Computed values

[BEEF-vdW] AuLiSc (Cmcm): formation energy = -0.53 eV per atom